orthorhombic Mg3N2 in Pmma
functional: r²SCAN+rVV10
unit cell volume: 122.8 Å³
number of formula units Z: 2
volume per atom: 12.28 Å³

rhombohedral ClOPu in R-3m
functional: r²SCAN+rVV10
cell volume (hexagonal axes): 375.5 Å³
number of atoms in the cell: 18

Hf2WPb in P4/mmm
functional: PET-OMat-S (machine-learned potential)
remark: doubtful: it relaxed to a cell whose proportions differ from the given one's by over 8%
volume of the conventional unit cell (Z = 1): 84.94 Å³

rhombohedral BeHg3S3Te in R3m
functional: r²SCAN
unit cell volume (hexagonal axes, 24 atoms): 595.0 Å³
volume per atom: 24.79 Å³